According to r²SCAN, Ni3Se4 (space group Fd-3m) has a maximum on-site magnetic moment of 0.47 Bohr magnetons, a saturation magnetization of 0.04 T and an absolute spin polarisation at the Fermi level of 57 %.
At the r²SCAN level, Li₁₂Ca₂La₂Te₃ (space group R3̄m) shows a maximum on-site magnetic moment of 0.28 Bohr magnetons, a saturation magnetization of 0.00 T, an absolute spin polarisation at the Fermi level of 0.00 % and an energy change from FM to the most stable non-FM ordering of -5 meV per magnetic atom.
According to r2SCAN+U, MgV3O8 (space group C2/m) (remark: the magnetic order is undecided) has a maximum on-site magnetic moment of 0.79 Bohr magnetons, a saturation magnetization of 0.08 T and an energy change from FM to the most stable non-FM ordering of -0.2 meV per magnetic atom.
According to r2SCAN+U, CsNaMnAs2O6 (space group P21) has a maximum on-site magnetic moment of 4.09 Bohr magnetons, a saturation magnetization of 0.00 T and an energy change from FM to the most stable non-FM ordering of -2.9 meV per magnetic atom.
At the r²SCAN level, TiVO₃ (space group R3c) shows a maximum on-site magnetic moment of 1.76 Bohr magnetons, a saturation magnetization of 0.00 T and an energy change from FM to the most stable non-FM ordering of -116 meV per magnetic atom.
At the r2SCAN+U+rVV10 level, GdTi₁₆Ge₁₅O₄₇N (space group P1) (remark: the magnetic order is undecided) shows a maximum on-site magnetic moment of 6.84 Bohr magnetons, a saturation magnetization of 0.08 T and an energy change from FM to the most stable non-FM ordering of 0.0 meV per magnetic atom.
At the r²SCAN level, Mn₂Cr₃O₁₂ (space group P2₁/c) shows a maximum on-site magnetic moment of 3.08 Bohr magnetons, a saturation magnetization of 0.00 T and an energy change from FM to the most stable non-FM ordering of -11 meV per magnetic atom.
At the r2SCAN+rVV10 level, K₄U₃Se₉ (space group P321) shows a maximum on-site magnetic moment of 1.96 Bohr magnetons, a saturation magnetization of 0.00 T and an energy change from FM to the most stable non-FM ordering of -6 meV per magnetic atom.